| Compound | Symmetry | Theory | Result |
|---|---|---|---|
| Pb<sub>2</sub>SbNbO<sub>6</sub> | Pmm2 | DFT-PBEsol | cell volume V 163.3 Å³; number of atoms in the cell 10; volume per atom 16.33 Å³ |
| In<sub>4</sub>SeS<sub>4</sub> | C2/m | r2SCAN+rVV10 | cell volume V 414.7 Å³; number of formula units Z 2 |
| ScRh<sub>2</sub>PtB | P4/mmm | DFT-PBEsol | cell volume V 69.26 Å³; number of formula units Z 1 |
| BaMgO<sub>2</sub> | P3<sub>1</sub>21 | r2SCAN+D3(BJ) | conventional cell volume 201.3 Å³; number of formula units Z 3 |
| LaPt5 | P6/mmm | PW91 | volume of the unit cell 114.3 Å³; number of atoms in the cell 6 |
| C6H2B2Cl2O4 | P-1 | r2SCAN+D3(BJ)-ATM | unit-cell volume 207.0 Å³; number of atoms in the cell 16; volume per atom 12.94 Å³ |
| La<sub>4</sub>TiCr<sub>2</sub>O<sub>12</sub> | R-3 | PBE+U | unit cell volume (hexagonal axes, Z = 3) 701.1 Å³ |
| NbW<sub>3</sub> | P4/mmm | LAK | unit-cell volume 67.80 Å³; number of formula units Z 1 |
| KScNb<sub>2</sub>O<sub>6</sub> | I-42m | DFT-r2SCAN | unit cell volume 242.8 Å³; number of atoms in the cell 20 |
| tetragonal thallium monosulfide | I4/mcm | LAK | volume of the conventional unit cell 460.8 Å³; number of formula units Z 8; volume per atom 28.80 Å³ |
| Ta<sub>5</sub>VMo<sub>4</sub> | P4/mmm | MACE-MPA-0 (machine-learned potential) | volume of the unit cell (Z = 1) 167.0 Å³ |
| beta-sodium disulfide | - | DFT-r2SCAN | unit cell volume 176.8 Å³; number of atoms in the cell 8 |
| Ca<sub>2</sub>ZnGe | P2<sub>1</sub>/m | DFT-r2SCAN | conventional cell volume (Z = 2) 199.3 Å³; volume per atom 24.91 Å³ |
| Ir2AgZn6Al | R-3m | r2SCAN+rVV10 | unit-cell volume (hexagonal axes, 30 atoms) 416.1 Å³; volume per atom 13.87 Å³ |
| antifluorite lithium selenide | Fm-3m | DFT-PBE | conventional cell volume (Z = 4) 216.7 Å³ |
| scheelite-type NaO<sub>4</sub>I | I4<sub>1</sub>/a | DFT-PBEsol | conventional cell volume (24 atoms) 334.3 Å³ |
| Sn<sub>5</sub>STe<sub>4</sub> | C2/m | rSCAN | cell volume V (20 atoms) 612.6 Å³; volume per atom 30.63 Å³ |
| CaPbTl<sub>2</sub>Se<sub>2</sub>Br<sub>2</sub> | R3m | r2SCAN+rVV10 | unit cell volume (hexagonal axes) 761.4 Å³; number of formula units Z 3 |
| GaAl4PAs4 | Imm2 | DFT (LDA) | unit-cell volume (20 atoms) 435.9 Å³ |
| BaPbHfZrO6 | Pmmm | DFT-r2SCAN | unit-cell volume 144.9 Å³; number of atoms in the cell 10 |
| ZrVGe | P4/nmm | PET-MAD-S 1.6 (machine-learned potential) | volume of the unit cell (Z = 2) 101.8 Å³; volume per atom 16.96 Å³ |
| CdZnO2 | P3m1 | PET-OMat-S+D3(BJ) (machine-learned potential) | conventional cell volume 57.10 Å³; number of atoms in the cell 4 |
| ZrRuPdGa | I-4m2 | DFT-r2SCAN | unit-cell volume (8 atoms) 126.6 Å³; volume per atom 15.82 Å³ |
| Cs<sub>2</sub>HfBr<sub>2</sub>I<sub>4</sub> | C2/m | DFT-PBEsol | unit-cell volume (Z = 2) 726.1 Å³ |